Computed values

We ran r2SCAN+rVV10 on Fm-3m Pd(100) on Fm-3m CaSe(100) (remark: this method failed a lab check: work of separation) and found that its work of separation is 1.61 J/m².
When CaZn2Al5 intermetallic (#71) is calculated with r2SCAN, the unscreened plasma energy of free electrons is 4.15 eV, the least unscreened plasma energy over polarisations is 3.29 eV, the lowest plasmon is 13.78 eV, the sunlight absorbed by an opaque piece is 31 %, the daylight through a 10 nm film is 8 % and the width of hyperbolic range is 0.00 eV.
When Ti3Nb2 intermetallic (#139) is calculated with r2SCAN, the states at the Fermi level per eV per atom of its element (Ti 3d) is 1.07 and the states at the Fermi level per eV per atom of its element (Nb 4d) is 0.92.
We ran HSE06 with spin–orbit coupling on n-type conduction in Ga1 Ge1 P1 Sr2 (#11) and found that its Seebeck coefficient at 900 K (doping 1e+18 per cm³) is 75 μV/K, its Seebeck coefficient at 900 K (doping 1e+19 per cm³) is -82 μV/K, its Seebeck coefficient at 900 K (doping 1e+20 per cm³) is -270 μV/K and its Seebeck coefficient at 900 K (doping 1e+21 per cm³) is -104 μV/K.
We ran r2SCAN on Y6MgFe2 intermetallic (#71) and found that its net magnetic moment is 0.2 μB per atom.
We ran r2SCAN+rVV10 on As1 Ba8 Br4 P3 (#166) and found that its electron density of states mass is 1.1 m_e, its effective density of conduction states at 300 K is 2.9e+19 per cm³, its distance to the next conduction band is 0.00 eV, its hole mass is 4.5 m_e, its hole density of states mass is 7.2 m_e and its effective density of valence states at 300 K is 4.8e+20 per cm³.
When n-type conduction in zircon-type DyVO4 is calculated with r2SCAN with spin–orbit coupling, the highest power factor over relaxation time (300 K) is 4.4 ×10¹⁰ W/(m K² s), the highest power factor over relaxation time (600 K) is 12 ×10¹⁰ W/(m K² s) and the highest power factor over relaxation time (900 K) is 20 ×10¹⁰ W/(m K² s).
When Sr2VWO6 (strontium vanadium tungsten oxide) (#12) is calculated with r2SCAN+U, the quadrupole coupling size (V) is 7.47 MHz, the highest NQR line (V) is 1.59 MHz, the field gradient Vzz (W) is -3.08 ×10²¹ V/m² and the field gradient's asymmetry (W) is 0.76.
When Fe2PdAu (P4/mmm) is calculated with r2SCAN with spin–orbit coupling, the spin magnetisation is 1.36 T.
When C6 Mg5 N12 Sn1 (#164) is calculated with r2SCAN, the volume is 12 Å³ per atom.
When C11H11N3O3 (#4) is calculated with r2SCAN with spin–orbit coupling, the valence spin splitting is 0.00 meV and the conduction spin splitting is 0.00 meV.
When ScZrN (scandium zirconium nitride) (#187) is calculated with r2SCAN, the volume is 16 Å³ per atom.
When Ag2O3 (silver oxide) (#43) (temperature: 300) is calculated with HSE06, the lattice thermal conductivity in its best direction at 300 K by the Boltzmann equation in HSE06 is 42.64 W/(m K), the mean lattice thermal conductivity with one isotope of each element at 300 K by the Boltzmann equation in HSE06 is 30.91 W/(m K), the share of the heat-carrying phonons' scattering that is by four-phonon collisions at 300 K by the Boltzmann equation in HSE06 is 4.9 %, the free path beyond which half of the heat is carried at 300 K by the Boltzmann equation in HSE06 is 111.7 nm, the lattice thermal conductivity along a at 300 K by the Boltzmann equation in HSE06 is 42.64 W/(m K) and the lattice thermal conductivity along b at 300 K by the Boltzmann equation in HSE06 is 31.56 W/(m K).
Experiment gives RbNiF3 (P63/mmc) a saturation magnetisation of 0.125 T. When hexagonal RbNiF3 (#194) is calculated with r2SCAN+U, the magnetisation is 0.11 T.
We ran r2SCAN on the (100) surface of Ni3Pt5 (P4/mmm) (ending in Ni2Pt2 over NiPt3 and, on the other side, ending in NiPt3 over Ni2Pt2) and found that its mean surface energy is 2.18 J/m² and its mean tensile surface stress averaged over directions is 1.2 N/m.
We ran r2SCAN with HSE06 band edges on a Sr atom occupying a Ba lattice site in rock-salt BaO (at the chemical potential limit most favorable to the defect) and found that its formation energy with Fermi level at valence band top (charge 0) is 0.02 eV.